formula  symmetry  functional  result
trigonal Ga2InN3  P-3m1  PET-OMat-S+D3(BJ) (machine-learned potential)  unit cell volume (6 atoms) 63.58 Å³
monoclinic Li3CuB4C4  P2/m  GGA-PBE  unit cell volume 96.70 Å³; number of formula units Z 1
Li2HgGeS2Te2  Fmm2  r²SCAN  unit cell volume 834.2 Å³; number of atoms in the cell 32; volume per atom 26.07 Å³
trigonal In6P5N  P31m  MACE-MPA-0 (machine-learned potential)  unit cell volume 291.1 Å³; number of formula units Z 1
cubic TiAuTl  F-43m  PET-OMat-S+D3(BJ) (machine-learned potential)  unit cell volume 253.6 Å³; number of formula units Z 4; volume per atom 21.14 Å³
barium-I  -  MACE-MPA-0 (machine-learned potential)  unit cell volume (2 atoms) 124.8 Å³
orthorhombic perovskite barium titanate  -  GGA-PBE  unit cell volume 134.7 Å³; number of formula units Z 2; volume per atom 13.47 Å³
tetragonal MgScNO  P4/mmm  PET-MAD-S 1.6 (machine-learned potential)  unit cell volume 42.04 Å³; number of formula units Z 1; volume per atom 10.51 Å³
chalcopyrite beryllium silicon nitride  I-42d  PET-MAD-S 1.6 (machine-learned potential)  unit cell volume 132.6 Å³; number of formula units Z 4
rhombohedral ordered Ga0.5Al0.5P  R3m  rSCAN  unit cell volume (hexagonal axes, 12 atoms) 246.3 Å³
monoclinic C8H18As2O4  C2/m  r²SCAN+D3(BJ)  unit cell volume (64 atoms) 668.2 Å³
trigonal RbZnScBr6  P312  HSE  unit cell volume 317.5 Å³; number of atoms in the cell 9
tetragonal Mg2Cd3S2Te3  I-4m2  HSE  unit cell volume 608.7 Å³; number of formula units Z 2; volume per atom 30.44 Å³
rhombohedral AgB  R-3m  r²SCAN+rVV10  unit cell volume (hexagonal axes) 146.0 Å³; number of atoms in the cell 12
orthorhombic niobium digermanide (NbGe2)  Fddd  r²SCAN  unit cell volume 778.1 Å³; number of atoms in the cell 48; volume per atom 16.21 Å³
orthorhombic ZrSnN2Cl2  Pmm2  r²SCAN+rVV10  unit cell volume (Z = 1) 116.7 Å³